Computed values

Within r2SCAN meta-GGA, RaBa3Ta2O9 [#164] is found to have a total magnetization per formula unit of 0.00 μ_B.
rock-salt EuS was studied in BLYP, where its total magnetic moment per formula unit equals 6.99 μB.
La3HgO2 [#12] was studied in r2SCAN meta-GGA (remark: the magnetic order is undecided), where its magnetic moment equals 0.32 μB/formula unit.
Within HSE06 hybrid DFT, Gd2Ge2O7 [C2/m] is found to have a magnetic moment per formula unit of 0.00 μB.
Li4ZrNbN4 [#10] was studied in r2SCAN meta-GGA, where its magnetic moment per formula unit equals 0.00 μB.
CrSO4·5H2O [#2] was studied in r²SCAN+U+rVV10, where its magnetic moment equals 4.00 μB/formula unit.
Within r2SCAN meta-GGA, ErTl [Cmcm] (remark: 4f moments left out) is found to have a magnetic moment per formula unit of 0.00 μB.
NbNi15Sb4 [#12] was studied in r2SCAN meta-GGA, where its net moment equals 0.00 μB/formula unit.
Within r2SCAN meta-GGA, Ca6NbO8 [#65] is found to have a magnetic moment of 0.00 μB per formula unit.
arsenopyrite-type RuSbTe was studied in r²SCAN+rVV10, where its total magnetic moment equals 0.00 μB per formula unit.
Sr2Cd3 [#63] was studied in r2SCAN meta-GGA, where its magnetic moment equals 0.00 μB/formula unit.
Within DFT (PBE), K2SrFeH6 [#225] is found to have a net moment of 0.00 μB/formula unit.
YU2O7 [#166] was studied in r2SCAN meta-GGA, where its magnetic moment equals 1.0 μB per formula unit.
Within revPBE, sphalerite-type CuF is found to have a net magnetisation of 0.00 μB per formula unit.
CoO [#186] was studied in DFT (PBEsol) (remark: not the ground state; doubtful), where its total spin moment equals 1.13 μB per formula unit.
Bi3Zn2Ta3O14 [#166] was studied in HSE06 hybrid DFT, where its total magnetic moment per formula unit equals 0.00 μB.